Simulation summary

| compound | symmetry | system | method | remark | result |
|---|---|---|---|---|---|
| CuGaF6 | R-3 | - | r2SCAN | - | copper electric field gradient (Vzz) 0.05 ×10²¹ V/m²; Cu quadrupolar asymmetry parameter ηQ 0.00; magnitude of CQ(Cu) 0.264 MHz; highest Cu NQR frequency 0.132 MHz; gallium electric field gradient (Vzz) -0.44 ×10²¹ V/m²; Ga quadrupolar asymmetry parameter ηQ 0.00 |
| amorphous C48H27Si25 at 2.115 g/cm³ | - | - | r2SCAN+rVV10 | a learned potential made the glass | Cahill-Watson-Pohl minimum thermal conductivity at T = 300 K 1.6 W/(m K); κ_min (Cahill-Pohl, high-T limit) 2.3 W/(m K); vL 8.69 km s⁻¹; shear sound velocity 5.35 km s⁻¹ |
| AlCl3 | C2/m, monoclinic | - | r2SCAN+rVV10 | - | effective mass of electrons in the layer plane 1.1 m0; electron effective mass mn* (density of states) 1.7 m0; effective density of states in the conduction band at 300 K 5.4e+19 per cm³; energy difference between the first and second conduction bands 0.60 eV; hole effective mass 1.9 m0; in-plane hole effective mass 2.2 m0 |
| BaSn2O3 | C2/c, monoclinic | O vacancy (VO), at (0, 0.63, 0.25) on a 4e lattice site | r2SCAN with HSE06 band edges | further charges may be stable | no. of unpaired electrons for defect charge +2 0.00; no. of unpaired electrons for defect charge +1 1; no. of unpaired electrons for defect charge 0 0.00 |
| 2H beta-CuSCN | - | substitutional As impurity at the S site (AsS), in equilibrium with the host's decomposition products | r2SCAN with HSE06 band edges | further charges may be stable | formation energy at the VBM for charge state 0 1.32 eV; formation energy at the VBM for charge state -1 2.60 eV |
| SrRhGe2Si | I4mm | - | r2SCAN | - | hyperbolic bandwidth 0.00 eV; average interband ε₂ between 800 and 2500 nm 47 |
| SrLa2Sc2O7 | I4/mmm, tetragonal | - | r2SCAN | - | hole effective mass in the ab plane 4.1 m0; hole mass parallel to the c-axis 1.7 m0 |
| rhombohedral CdTiO3 | - | (01-12) surface plane | r2SCAN | - | surface energy per unit area 1.1 J/m2 |
| KTaO3 | R-3, rhombohedral | (11-20) surface plane, 10.9 Å slab | TM | - | surface electron affinity χ 2.0 eV |
| Au3Ag2In | P-6m2, hexagonal | strained +1.5% in shear between [11-20] and [0001] | r2SCAN | - | lowest q = 0 optical phonon frequency ν_opt (minus sign if imaginary) 29.16 1/cm |
| BaMo6Te8 | R-3 | - | r2SCAN+rVV10 | - | partial DOS of Ba 5d states at EF per eV and Ba atom 0.10; partial DOS of Mo 4d states at EF per eV and Mo atom 0.55; partial DOS of Te 5s states at EF per eV and Te atom 0.009; partial DOS of Te 5p states at EF per eV and Te atom 0.32 |
| β-ZrNBr | - | substitutional C impurity at the N site (CN) | r2SCAN+rVV10 with HSE06 band edges | further charges may be stable | zero-phonon transition energy for electron capture by the q = 0 defect 1.47 eV; lattice reorganization energy λ (e⁻ capture, initial q = 0) 0.50 eV; mean phonon energy ħω for electron capture at q = 0 53 meV; lower bound on the HR factor for electron capture at charge 0 9.6; classical CC-diagram barrier to nonradiative electron trapping by a defect of charge 0 0.46 eV; vertical emission energy for radiative electron capture by the 0 state 0.96 eV |
| ZrPdSn | F-43m, cubic | - | HSE06 | - | computed energy gap 0.7 eV |
| SrHoNiH5 | P21/c | - | r2SCAN with the gap of HSE06, with independent particles | - | film extinction coefficient at 193 nm 1.00; n (film, λ = 193 nm) 2.14 |
| Mn2GeS4 | Pnma | (110) surface, ending in half a plane of Mn over 2 S, GeS2, Mn, half a plane of Mn and Mn | r2SCAN | - | Δz of surface Mn (positive away from the slab center) -0.47 Å |
| film of LaPb3 (110) on LaYO3 (100) | - | - | r2SCAN+rVV10 | this method failed a lab check: work of separation | work of separation 1.09 J/m2 |
| IrCu2Zn6 | P-3m1, trigonal | - | r2SCAN | - | unscreened Drude ħω_p 6.79 eV; smallest principal Drude plasma energy ħω_p 6.23 eV; lowest plasmon frequency 13.39 eV; localized surface plasmon resonance quality factor −ε1/ε2 at 633 nm 0.59; αs (opaque sample) 32 %; visible light transmittance of a 10 nm film 22 % |
| ZrSe | P4/nmm, tetragonal | - | SOGGA | - | near-Fermi-level density of states (DOS, window half-width ≈ 0.4 eV) 0.566 states/eV per atom |
| Pd2Au3In8 | Cmmm, orthorhombic | (010) surface plane, 13.0 Å slab | r2SCAN | doubtful | near-Fermi-level density of states (DOS, window half-width ≈ 0.2 eV) 0.389 states/eV per atom |
| LaPdAuSn2 | I-4m2 | - | r2SCAN | - | magnitude of CQ(Pd) 25.5 MHz; highest Pd NQR frequency 7.64 MHz; tin electric field gradient (Vzz) 9.24 ×10²¹ V/m²; Sn quadrupolar asymmetry parameter ηQ 0.61 |
| Li2TeI3Br3 | Cm, monoclinic | - | rVV10 | - | V/N 32 Å^3/atom |
| V2B3 | Cmcm | dilute Re solute | r2SCAN | - | E_sol(Re) -0.45 eV; E_sol(Re) at the solubility limit 0.13 eV; volume change per Re solute atom 1.8 Å3 |
| La3Ag8Al3 | C2/m, monoclinic | - | r2SCAN | - | spectral reflectance R(λ) at 450 nm 54 %; spectral reflectance R(λ) at 550 nm 60 %; spectral reflectance R(λ) at 633 nm 61 %; spectral reflectance R(λ) at 650 nm 60 % |
| ScIn4AlN6 | P3m1, trigonal | substitutional Zn impurity at the In site (ZnIn) (site 3 of 4), sublattice concentration 1/16 | r2SCAN | - | computed widest band gap in the vicinity of the Fermi level 0.876 eV; computed energy gap between occupied and unoccupied states 0.000 eV |